We ran r2SCAN on Al$_{2}$AuCuS$_{4}$ (space group I-42m) and found that its volume is 20 Å³/atom.